{"compound": "trigonal W2AlTlO8", "space_group": "P-3m1", "method": "r²SCAN", "per-atom electron population of the occupied W(5d) states": 3.2, "mean energy of the filled tungsten 5d states measured from the valence band edge [eV]": -3.60, "per-atom electron population of the occupied O(2p) states": 4.8, "mean energy of the filled oxygen 2p states measured from the valence band edge [eV]": -2.10}
{"compound": "cubic Cu6BiO8", "space_group": "Fm-3m", "method": "r2SCAN+U", "per-atom electron population of the occupied O(2p) states": 5.1, "occupied O 2p band centre relative to EF [eV]": -4.37}
{"compound": "triclinic C15H14F2O3S", "space_group": "P-1", "method": "r2SCAN+rVV10", "per-atom electron population of the occupied S(3p) states": 1.4, "mean energy of the filled sulfur 3p states measured from the valence band edge [eV]": -7.09, "per-atom electron population of the occupied F(2p) states": 5.3, "mean energy of the filled fluorine 2p states measured from the valence band edge [eV]": -5.72}
{"compound": "trigonal MnAg2Cs3Br9", "space_group": "P-3m1", "method": "r2SCAN+U+rVV10", "per-atom electron population of the occupied Cs(5p) states": 6.0, "occupied Cs 5p band centre relative to EF [eV]": -7.03, "per-atom electron population of the occupied Ag(4d) states": 9.7, "occupied Ag 4d band centre relative to EF [eV]": -3.53, "per-atom electron population of the occupied Mn(3d) states": 5.2, "occupied Mn 3d band centre relative to EF [eV]": -3.86}
{"compound": "orthorhombic Zn2RuZr", "space_group": "Pmmn", "method": "r²SCAN", "per-atom electron population of the occupied Zr(4d) states": 3.4, "occupied Zr 4d band centre relative to EF [eV]": -2.46, "per-atom electron population of the occupied Ru(4d) states": 7.7, "occupied Ru 4d band centre relative to EF [eV]": -2.16, "per-atom electron population of the occupied Zn(3d) states": 9.9, "occupied Zn 3d band centre relative to EF [eV]": -7.50}
{"compound": "Zr3RhAl3Ge2", "space_group": "P-62m", "method": "r²SCAN", "per-atom electron population of the occupied Zr(4d) states": 3.1, "occupied Zr 4d band centre relative to EF [eV]": -2.53, "per-atom electron population of the occupied Rh(4d) states": 8.4, "occupied Rh 4d band centre relative to EF [eV]": -3.47, "per-atom electron population of the occupied Al(3p) states": 2.2, "occupied Al 3p band centre relative to EF [eV]": -4.05}
{"compound": "AcSbO2Se", "space_group": "Cmcm", "method": "r²SCAN", "per-atom electron population of the occupied Sb(5p) states": 1.5, "mean energy of the filled antimony 5p states measured from the valence band edge [eV]": -4.14, "per-atom electron population of the occupied O(2p) states": 4.9, "mean energy of the filled oxygen 2p states measured from the valence band edge [eV]": -3.70, "per-atom electron population of the occupied Se(4p) states": 4.6, "mean energy of the filled selenium 4p states measured from the valence band edge [eV]": -0.90}
{"compound": "triclinic C13H13FO4S", "space_group": "P-1", "method": "r2SCAN+rVV10", "per-atom electron population of the occupied S(3p) states": 2.8, "mean energy of the filled sulfur 3p states measured from the valence band edge [eV]": -4.87, "per-atom electron population of the occupied F(2p) states": 5.3, "mean energy of the filled fluorine 2p states measured from the valence band edge [eV]": -5.83}
{"compound": "tetragonal Rh5Ti4Mg", "space_group": "P4/mmm", "method": "r²SCAN", "per-atom electron population of the occupied Ti(3d) states": 2.7, "occupied Ti 3d band centre relative to EF [eV]": -2.99, "per-atom electron population of the occupied Rh(4d) states": 8.4, "occupied Rh 4d band centre relative to EF [eV]": -3.51}
{"compound": "orthorhombic In9Mg2Ca3", "space_group": "Immm", "method": "r²SCAN", "per-atom electron population of the occupied In(5s) states": 1.2, "occupied In 5s band centre relative to EF [eV]": -5.87, "per-atom electron population of the occupied In(5p) states": 2.5, "occupied In 5p band centre relative to EF [eV]": -2.91}
{"compound": "rhombohedral SnGa3Co4", "space_group": "R-3m", "method": "r²SCAN", "per-atom electron population of the occupied Co(3d) states": 8.0, "occupied Co 3d band centre relative to EF [eV]": -1.88, "per-atom electron population of the occupied Ga(4s) states": 1.1, "occupied Ga 4s band centre relative to EF [eV]": -7.73, "per-atom electron population of the occupied Ga(4p) states": 2.4, "occupied Ga 4p band centre relative to EF [eV]": -4.64}
{"compound": "triclinic C15H13Cl3N4O3S", "space_group": "P-1", "method": "r2SCAN+rVV10", "per-atom electron population of the occupied C(2p) states": 2.5, "mean energy of the filled carbon 2p states measured from the valence band edge [eV]": -5.65, "per-atom electron population of the occupied H(1s) states": 0.6, "mean energy of the filled hydrogen 1s states measured from the valence band edge [eV]": -5.97, "per-atom electron population of the occupied O(2p) states": 4.3, "mean energy of the filled oxygen 2p states measured from the valence band edge [eV]": -4.74}
{"compound": "HfNi2Zn3", "space_group": "P6/mmm", "method": "r²SCAN", "per-atom electron population of the occupied Hf(5d) states": 3.4, "occupied Hf 5d band centre relative to EF [eV]": -2.19, "per-atom electron population of the occupied Ni(3d) states": 9.0, "occupied Ni 3d band centre relative to EF [eV]": -1.88, "per-atom electron population of the occupied Zn(3d) states": 10, "occupied Zn 3d band centre relative to EF [eV]": -7.51}
{"compound": "monoclinic Sc3CSeF", "space_group": "P21/m", "method": "r²SCAN", "per-atom electron population of the occupied Sc(3d) states": 1.6, "occupied Sc 3d band centre relative to EF [eV]": -2.81, "per-atom electron population of the occupied C(2p) states": 3.5, "occupied C 2p band centre relative to EF [eV]": -2.63, "per-atom electron population of the occupied Se(4p) states": 4.8, "occupied Se 4p band centre relative to EF [eV]": -4.38}
{"compound": "tetragonal AgFeBaP", "space_group": "P4/nmm", "method": "r²SCAN", "per-atom electron population of the occupied Ba(5p) states": 6.0, "occupied Ba 5p band centre relative to EF [eV]": -14.24, "per-atom electron population of the occupied Fe(3d) states": 6.8, "occupied Fe 3d band centre relative to EF [eV]": -2.90, "per-atom electron population of the occupied Ag(4d) states": 9.9, "occupied Ag 4d band centre relative to EF [eV]": -4.86}
{"compound": "tetragonal Co3FeY2Si4", "space_group": "P-4m2", "method": "r²SCAN", "per-atom electron population of the occupied Si(3p) states": 3.0, "occupied Si 3p band centre relative to EF [eV]": -3.64}
{"compound": "monoclinic BiLa4SeS2", "space_group": "P2/m", "method": "r2SCAN+rVV10", "per-atom electron population of the occupied La(5d) states": 2.1, "per-atom electron population of the occupied La(4f) states": 0.2, "occupied La 4f band centre relative to EF [eV]": -2.16, "per-atom electron population of the occupied Bi(6s) states": 1.5, "occupied Bi 6s band centre relative to EF [eV]": -10.80, "per-atom electron population of the occupied Bi(6p) states": 3.6}
{"compound": "triclinic C8H12F6N3P", "space_group": "P-1", "method": "r2SCAN+rVV10", "per-atom electron population of the occupied N(2p) states": 3.2, "mean energy of the filled nitrogen 2p states measured from the valence band edge [eV]": -4.01, "per-atom electron population of the occupied F(2p) states": 5.6, "mean energy of the filled fluorine 2p states measured from the valence band edge [eV]": -4.29}
{"compound": "trigonal Cd2RuC6N6", "space_group": "P-31m", "method": "r²SCAN", "per-atom electron population of the occupied Cd(4d) states": 9.9, "mean energy of the filled cadmium 4d states measured from the valence band edge [eV]": -7.11, "per-atom electron population of the occupied Ru(4d) states": 7.0, "mean energy of the filled ruthenium 4d states measured from the valence band edge [eV]": -2.18, "per-atom electron population of the occupied C(2p) states": 2.4, "mean energy of the filled carbon 2p states measured from the valence band edge [eV]": -3.60}
{"compound": "tetragonal InZnY6", "space_group": "I4/mmm", "method": "r²SCAN", "per-atom electron population of the occupied In(5p) states": 2.7, "occupied In 5p band centre relative to EF [eV]": -1.78}
{"compound": "orthorhombic IrRh5Nb6", "space_group": "Immm", "method": "r²SCAN", "per-atom electron population of the occupied Nb(4d) states": 4.1, "occupied Nb 4d band centre relative to EF [eV]": -2.51, "per-atom electron population of the occupied Rh(4d) states": 8.2, "occupied Rh 4d band centre relative to EF [eV]": -2.97, "per-atom electron population of the occupied Ir(5d) states": 7.8, "occupied Ir 5d band centre relative to EF [eV]": -3.31}
{"compound": "cubic Pd4LaSi12", "space_group": "Im-3", "method": "r²SCAN", "per-atom electron population of the occupied Si(3p) states": 2.6, "occupied Si 3p band centre relative to EF [eV]": -3.33}
{"compound": "tetragonal Al2AgIr2CoTi2", "space_group": "P-4m2", "method": "r²SCAN", "per-atom electron population of the occupied Ag(4d) states": 9.7, "occupied Ag 4d band centre relative to EF [eV]": -6.07, "per-atom electron population of the occupied Al(3p) states": 2.6, "occupied Al 3p band centre relative to EF [eV]": -3.92}
{"compound": "rhombohedral UNH", "space_group": "R-3m", "method": "r²SCAN", "per-atom electron population of the occupied U(6d) states": 1.9, "occupied U 6d band centre relative to EF [eV]": -4.34, "per-atom electron population of the occupied U(5f) states": 2.8, "occupied U 5f band centre relative to EF [eV]": -1.33, "per-atom electron population of the occupied N(2p) states": 3.7, "occupied N 2p band centre relative to EF [eV]": -3.86}